Calculated properties

When Al11 La1 Mn1 O19 in P6$_{3}$mc, #186 is calculated with r2SCAN+U, the absolute value of the nuclear quadrupole coupling constant of manganese is 1.23 MHz and the highest ν$_{NQR}$(Mn) is 0.368 MHz.
When Nb2 Pd1 in I4/mcm, #140 is calculated with HSE12, the DOS within ~0.2 eV of E$_{F}$ is 0.764 states/eV per atom.
We ran r2SCAN+rVV10 on ordered Cs$_{2}$RbSb$_{0.5}$As$_{0.5}$ in P$\bar{6}$m2, #187 and found that its mean atoms-in-molecules (AIM) basin volume for Cs is 44.5 Å3, its mean atoms-in-molecules (AIM) basin volume for Rb is 34.3 Å3, its mean atoms-in-molecules (AIM) basin volume for Sb is 69.5 Å3 and its mean atoms-in-molecules (AIM) basin volume for As is 62.0 Å3.
We ran r²SCAN on La4Ir in Cmce and found that its worst-axis ρ$_{0λ}$ is 31.7 ×10⁻¹⁶ Ω m² and its degree of spin polarization of the current is 9 %.
When O7 S5 Sc8 in C2, #5 is calculated with MACE-MPA-0 (machine-learned potential), the lowest zone-center optical phonon frequency (negative if imaginary) is -105.1 1/cm.
When Sc8CTe4Se3 in R-3m is calculated with r²SCAN, the worst-axis ρ$_{0λ}$ is 67.0 ×10⁻¹⁶ Ω m².
We ran r2SCAN+rVV10 shifted to the HSE06 gap on C$_{10}$H$_{16}$MgO$_{14}$ in P2/m, #10 and found that its photon energy at which the direct absorption coefficient reaches 1 μm⁻¹ is 4.36 eV, its calculated offset of the absorption onset above the band gap is 0.32 eV, its photon energy at which the direct absorption coefficient reaches 10 μm⁻¹ is 4.44 eV, its direct absorption coefficient at 589 nm is 0.00 per μm and its maximum theoretical PV efficiency for a 0.5-micrometer-thick absorber (direct absorption only) is 0.0 %.
When C$_{13}$H$_{19}$ClO$_{4}$ in P2$_{1}$, #4 is calculated with r2SCAN+rVV10, the C 2p PDOS per atom integrated over occupied states is 2.8, the VBM-referenced center of mass of the occupied C 2p partial DOS is -4.67 eV, the H 1s PDOS per atom integrated over occupied states is 0.7, the VBM-referenced center of mass of the occupied H 1s partial DOS is -4.78 eV, the O 2p PDOS per atom integrated over occupied states is 4.5 and the VBM-referenced center of mass of the occupied O 2p partial DOS is -3.31 eV.
We ran r²SCAN on Au1 Rh1 Ta1 in Imm2, #44 and found that its Ta 5d PDOS per atom integrated over occupied states is 3.9, its barycentre of the filled part of the Ta 5d band referenced to the Fermi energy is -3.27 eV, its Rh 4d PDOS per atom integrated over occupied states is 8.3, its barycentre of the filled part of the Rh 4d band referenced to the Fermi energy is -2.92 eV, its Au 5d PDOS per atom integrated over occupied states is 9.5 and its barycentre of the filled part of the Au 5d band referenced to the Fermi energy is -5.59 eV.
When K2Te2O5 in P21/c is calculated with r²SCAN, the mean net atomic charge of K from Bader analysis is 0.86 e, the mean net atomic charge of Te from Bader analysis is 2.28 e and the mean net atomic charge of O from Bader analysis is -1.26 e.
We ran r²SCAN on Ag5 In1 Y6 in Cmmm, #65 and found that its modulus of elasticity in shear is 29.6 GPa, its Young modulus is 77.8 GPa, its transverse contraction ratio is 0.32, its density is 6.75 g/cm3, its K is 70.2 GPa and its universal anisotropy index A^U is 0.35.
When Ce1 Ge1 S4 Tl2 in P2/m, #10 is calculated with r2SCAN+rVV10 shifted to the HSE06 gap, the calculated offset of the absorption onset above the band gap is 0.26 eV, the photon energy at which the direct absorption coefficient reaches 10 μm⁻¹ is 1.75 eV, the direct absorption coefficient at 589 nm is 6.1 per μm and the maximum theoretical PV efficiency for a 0.5-micrometer-thick absorber (direct absorption only) is 24.4 %.
When Ag1 Au1 In1 Zn1 in F$\bar{4}$3m, #216 is calculated with PET-OMAD-S (machine-learned potential), the lowest zone-center optical phonon frequency (negative if imaginary) is 74.54 1/cm.
When Ba1 Cs1 S4 V1 in P2$_{1}$/m, #11 is calculated with r2SCAN+rVV10, the m$_{e}$*[010] is 2.7 m_e, the electron effective mass at 4° from the a axis is 4.2 m_e and the electron effective mass along a direction 4° from the reciprocal axis c* is 5.7 m_e.
We ran r2SCAN+rVV10 on Ag3 Cs1 Se2 in P$\bar{3}$m1, #164 and found that its formation energy per atom is -0.48 eV/atom.
When Ba2 Cr1 Lu1 O6 in Fm$\bar{3}$m, #225 is calculated with r2SCAN+U, the formation energy per atom is -2.94 eV/atom.
We ran r²SCAN on As1 In1 Se1 Zn1 in R3m, #160 (biaxially strained by -0.5% in the (0001) plane) and found that its average volume per atom is 25.7 Å³/atom.
We ran r²SCAN on Au2 Zn9 Zr3 in Immm, #71 and found that its Zr 4d partial density of states at the Fermi level per eV per Zr atom is 1.11, its Au 5d partial density of states at the Fermi level per eV per Au atom is 0.078 and its Zn 3d partial density of states at the Fermi level per eV per Zn atom is 0.012.
We ran r2SCAN + SOC on p-type transport in Cs2 Li2 O4 Ti1 in P$\bar{1}$, #2 (remark: The holes are so heavy that they may hop rather than move in bands, which the calculation assumes) and found that its Seebeck coefficient at 300 K and a carrier concentration of 1e+18 cm⁻³ is 724 μV/K, its Seebeck coefficient at 300 K and a carrier concentration of 1e+19 cm⁻³ is 526 μV/K, its Seebeck coefficient at 300 K and a carrier concentration of 1e+20 cm⁻³ is 327 μV/K and its Seebeck coefficient at 300 K and a carrier concentration of 1e+21 cm⁻³ is 127 μV/K.
We ran r2SCAN+rVV10 on Hg4Te3S in P-4m2 (remark: has imaginary modes; may be too low, without LO-TO splitting) and found that its maximum phonon frequency is 237 1/cm.
We ran r²SCAN on La4 Mg3 Ni2 in P2/m, #10 and found that its total magnetic moment per atom is 0.00 μB per atom.
We ran r²SCAN on Ti2Nb3C in I4/mmm and found that its total magnetic moment per atom is 0.00 μB per atom.
We ran r²SCAN on ZrTaFeRu in P4mm and found that its average volume per atom is 15.9 Å³/atom.
When Co1 Fe1 Ge4 in I4/mcm, #140 is calculated with r²SCAN, the bulk modulus B$_{0}$ is 117 GPa.
We ran r2SCAN+rVV10 on Sc1 Te3 in Cmcm, #63 and found that its Sc 3d partial density of states at the Fermi level per eV per Sc atom is 0.084, its Te 5s partial density of states at the Fermi level per eV per Te atom is 0.018 and its Te 5p partial density of states at the Fermi level per eV per Te atom is 0.25.
When Ag1 Se8 Y5 in F$\bar{4}$3m, #216 is calculated with r2SCAN and r2SCAN+rVV10 (remark: signs depend on the cell's orientation), the ionic contribution to the Pockels coefficient r$_{41}$ is 0.84 pm/V.
When Ag4 Au1 Ni1 in P4/mmm, #123 (constrained to the Rh$_{4}$NiAu lattice) is calculated with GAM, the lowest zone-center optical phonon frequency (negative if imaginary) is 45.30 1/cm.
When Ba1 Ni1 Sn3 in I4mm, #107 is calculated with r²SCAN, the r.m.s. amplitude of thermal vibration of Ba along the c-axis at T = 298 K is 0.100 Å, the root mean square atomic displacement (Ba, ⊥ c, 298 K) is 0.097 Å, the r.m.s. amplitude of thermal vibration of Ni along the c-axis at T = 298 K is 0.089 Å, the root mean square atomic displacement (Ni, ⊥ c, 298 K) is 0.095 Å, the r.m.s. amplitude of thermal vibration of Sn along the c-axis at T = 298 K is 0.092 Å and the root mean square atomic displacement (Sn, ⊥ c, 298 K) is 0.095 Å.
When Ce3 O6 V1 in R$\bar{3}$, #148 is calculated with r²SCAN, the formation energy per atom is -3.40 eV/atom.
When Sr on K's site in KAsF6 in R-3m (in the growth that favours it most) is calculated with r2SCAN with HSE06 band edges, the E$_{form}$ at the VBM (q = +1) is -4.48 eV and the E$_{form}$ at the VBM (q = -1) is 7.72 eV.
We ran PET-OMat-S (machine-learned potential) on As4 Pb1 Rb4 Sn1 in I222, #23 and found that its formation energy per atom is -0.34 eV/atom.
When Cd2 F8 In1 Tl1 in P2/m, #10 is calculated with r2SCAN shifted to the HSE06 gap, the n (λ = 589 nm, E at 19° to a) is 1.66, the n (λ = 589 nm, E at 19° to c) is 1.68 and the refractive index along the b axis at 589 nm is 1.71.